- Li2TiF6 (P-31m): rev-vdW-DF2 cell volume V 93.59 Å³, number of atoms in the cell 9, volume per atom 10.40 Å³
- C14H18 (#14): r²SCAN+rVV10 cell volume V 513.3 Å³, number of atoms in the cell 64